DFT results

Compound & Symmetry & Functional & Result \\
\hline
cubic cadmium selenide CdSe2 & Fm-3m, cubic & r²SCAN & cell volume 296.9 Å³; number of atoms in the cell 12 \\
tetragonal ErPtGa5 intermetallic & P4/mmm, tetragonal & OFR2 & cell volume (Z = 1) 124.8 Å³; volume per atom 17.83 Å³ \\
tetragonal HfAg5 intermetallic & P4/mmm, tetragonal & HSE & cell volume (Z = 1) 110.5 Å³ \\
Cs6Hf3AsF15 & P31m & r²SCAN & cell volume 548.0 Å³; number of atoms in the cell 25 \\
rhombohedral CaGa2GeO6 & R-3, rhombohedral & r²SCAN & cell volume (hexagonal axes, 30 atoms) 362.2 Å³; volume per atom 12.07 Å³ \\
cubic potassium sodium terbium chloride K3Na3Tb2Cl12 & Ia-3d, cubic & r2SCAN+rVV10 & cell volume 4741 Å³; number of formula units Z 8; volume per atom 29.63 Å³ \\
rhombohedral TaMo6 intermetallic & R-3m, rhombohedral & PET-MAD-S 1.6 (machine-learned potential) & cell volume (hexagonal axes, 21 atoms) 336.6 Å³; volume per atom 16.03 Å³ \\
tetragonal SrThSbS & P4/nmm, tetragonal & r2SCAN+rVV10 & cell volume (Z = 2) 239.7 Å³ \\